Cr2O3(01-12) (R-3c)/AlGa3N4(010) (Cm) [wurtzite (11-20)] interface by r2SCAN+rVV10 with HSE06 band edges => hole barrier from Cr2O3 into AlGa3N4 -0.38 eV, electron barrier from AlGa3N4 into Cr2O3 0.44 eV
a-Hf-Ti-Zr-O (cation ratio Hf:Ti:Zr = 60:26:14) by r2SCAN+rVV10 (remark: a learned potential made the glass) => density 7.366 g/cm^3, E-modulus 137.214 GPa, ⟨CN_cation⟩ 6.120, average bond length d_avg 2.062 Å, formation energy per atom -3.601 eV per atom
orthorhombic SrCu2Zn5 (Immm, No. 71) by r2SCAN => elastic stiffness C44 16.7 GPa, elastic stiffness C55 29.0 GPa, elastic stiffness C66 36.1 GPa
Cs2CuCdCl6 (I4/mmm) by HSE06 => maximum absolute local magnetic moment on Cu (atomic-sphere integration) 0.66 μB
monoclinic YAgSn2Se4 (P2/m, No. 10), valence-band holes by r2SCAN + spin-orbit coupling (remark: The undoped crystal's own electrons and holes change the coefficient by 10 μV/K or more up to 10¹⁸ per cm³ at 600 K and up to 10¹⁹ at 900 K, and the second set's often at heavier doping and lower temperature too. Those values hang on the gap, and on giving electrons and holes the same relaxation time. r2SCAN usually makes a gap too narrow. HSE06 gives these bands a gap of 0.90 eV) => Seebeck coefficient at 600 K and a carrier concentration of 1e+18 cm⁻³ 598 μV/K, Seebeck coefficient at 600 K and a carrier concentration of 1e+19 cm⁻³ 435 μV/K, Seebeck coefficient at 600 K and a carrier concentration of 1e+20 cm⁻³ 243 μV/K, Seebeck coefficient at 600 K and a carrier concentration of 1e+21 cm⁻³ 82 μV/K
BaSr3S4 (Cmmm), neutral S vacancy (next to 2 Ba and 4 Sr), 48-atom cell, from the pure elements by r2SCAN => E_form 5.4 eV
monoclinic LiTiOF3 (Pc, No. 7) by r2SCANh => cell volume per atom 11 Å3/atom
monoclinic Sr3La4Te8 (C2/m, No. 12) by r2SCAN+rVV10 => total DOS at the Fermi energy calculated with SOC 0.34 per eV per atom